First-principles data

Ru-Ir compound Ru5Ir3 [Pmm2, no. 25] | r2SCAN meta-GGA | DOS at EF with SOC: 0.80 per eV per atom | atomization energy per atom with SOC: 6.24 eV/atom
Mo6Fe3PtN2 [P21] | r2SCAN meta-GGA | DOS at EF with SOC: 0.55 per eV per atom
Ni3PtO6 (nickel platinum oxide) [R3, no. 146] | r²SCAN+U | DOS at EF with SOC: 0.21 per eV per atom
Pt3Se4 (platinum selenide) [R-3m, no. 166] | r²SCAN+rVV10 | DOS at EF with SOC: 0.31 per eV per atom